We ran rVV10 on HfO<sub>8</sub>Zr<sub>3</sub> in P422 and found that its volume of the conventional unit cell (12 atoms) is 137.7 Å³.
We ran r2SCAN+rVV10 on Li<sub>2</sub>S<sub>4</sub>SiSn in Cm and found that its volume of the conventional unit cell is 328.0 Å³, its number of atoms in the cell is 16 and its volume per atom is 20.50 Å³.
When Cu<sub>2</sub>MgS<sub>4</sub>Sn in I-4 is calculated with PBE, the volume of the conventional unit cell is 339.5 Å³ and the number of formula units Z is 2.
When Ba2CeMoO6 in I4/m is calculated with r2SCAN+U, the volume of the conventional unit cell is 308.2 Å³ and the number of formula units Z is 2.
We ran HSE06 on AsCdGeP in I2<sub>1</sub>2<sub>1</sub>2<sub>1</sub> and found that its volume of the conventional unit cell is 381.4 Å³ and its number of atoms in the cell is 16.
When CaFeLaNiO<sub>6</sub> in Pc is calculated with r2SCAN, the volume of the conventional unit cell is 219.2 Å³ and the number of atoms in the cell is 20.
We ran r2SCAN on Ca<sub>2</sub>IO<sub>6</sub>Tl in R3 and found that its volume of the conventional unit cell (hexagonal axes, Z = 3) is 464.6 Å³.
When Tl2Cu2ThSe4 in C2/m is calculated with r2SCAN+rVV10, the volume of the conventional unit cell is 455.9 Å³ and the number of formula units Z is 2.
When Ca<sub>2</sub>O<sub>7</sub>SrTi<sub>2</sub> in I4/mmm is calculated with HSE06, the volume of the conventional unit cell (24 atoms) is 291.6 Å³.
When Al<sub>3</sub>In in C2/m is calculated with PET-MAD-S 1.6 (machine-learned potential), the volume of the conventional unit cell is 146.7 Å³ and the number of atoms in the cell is 8.
We ran r2SCAN on Nd3Pt8Ga3 in C2/m and found that its volume of the conventional unit cell is 531.4 Å³, its number of atoms in the cell is 28 and its volume per atom is 18.98 Å³.
We ran PET-OMat-S (machine-learned potential) on Pb<sub>3</sub>Si<sub>5</sub> in Pmm2 and found that its volume of the conventional unit cell (Z = 1) is 220.2 Å³ and its volume per atom is 27.53 Å³.
When AlAs<sub>2</sub>Ga in Pmm2 is calculated with r2SCAN, the volume of the conventional unit cell is 273.7 Å³ and the number of formula units Z is 3.
We ran HSE06 on O<sub>6</sub>Ra<sub>3</sub>Te in P-1 and found that its volume of the conventional unit cell (Z = 8) is 1416 Å³.
When C<sub>2</sub>GaKO<sub>6</sub> in R-3 is calculated with LDA, the volume of the conventional unit cell (hexagonal axes, 30 atoms) is 342.2 Å³.
We ran r2SCAN on Ba<sub>4</sub>Ge<sub>8</sub>In<sub>2</sub>PbPt<sub>4</sub>Sn in I4mm and found that its volume of the conventional unit cell (Z = 2) is 948.6 Å³.